{"formula": "Cu₂SrO₂", "sg": "I4₁/amd", "xc": "rigid-ion Morse (force field)", "remark": "doubtful: it relaxed to a cell whose proportions differ from the given one's by over 8%", "unit cell volume [Å³]": 273.3, "number of formula units Z": 4}
{"formula": "ZrNiGe", "sg": "P4/nmm", "xc": "r2SCAN", "unit cell volume (Z = 2) [Å³]": 94.69, "volume per atom [Å³]": 15.78}